DFT results

Calculations on crystalline Sr on an a-Al2O3 substrate with DFT (r2SCAN) (remark: a learned potential made the glass) yield a Φm of the separated electrode of 2.653 eV and an unrelaxed interfacial separation energy per unit area of 2.772 J/m2.
Calculations on largely disordered MgTc on an a-Al2O3 substrate, interfacial oxygen 2 nm⁻² with DFT (r2SCAN) (remark: a learned potential made the glass) yield a Φm of the separated electrode of 3.909 eV and an unrelaxed interfacial separation energy per unit area of 3.714 J/m2.
Calculations on largely disordered AuTi on an a-HfSiO4 substrate, interfacial oxygen 7 nm⁻² with DFT (r2SCAN) (remark: a learned potential made the glass) yield a Φm of the separated electrode of 4.393 eV.
Calculations on crystalline NbZrN2 on an a-HfSiO4 substrate, interfacial oxygen 2 nm⁻² with DFT (r2SCAN) (remark: a learned potential made the glass) yield a Φm of the separated electrode of 4.515 eV and an unrelaxed interfacial separation energy per unit area of 2.485 J/m2.